At the r2SCAN level, Si (001) contacted by IrSi, with interfacial Bi shows an interfacial energy γ of 1.35 J m-2.
At the r2SCAN level, Si (001) contacted by Ni3Si, with interfacial O shows an interfacial energy γ of -0.07 J m-2.
At the r2SCAN level, diamond (001) contacted by Ni3Si shows an interfacial energy γ of 3.49 J m-2.
According to r2SCAN, Ge (110) contacted by Gd3Si5 has an interfacial energy γ of 0.15 J m-2.
At the r2SCAN level, Ge (001) contacted by Mo3Ge shows an interfacial energy γ of 1.11 J m-2.
At the r2SCAN level, ZnS (001) contacted by Zr5Si3 shows an interfacial energy γ of -0.08 J m-2.
According to r2SCAN, c-BN (001) contacted by LaOs2 has an interfacial energy γ of 2.25 J m-2.
According to r2SCAN, α-Ga2O3 (0001) contacted by VPd2 has an interfacial energy γ of 1.36 J m-2.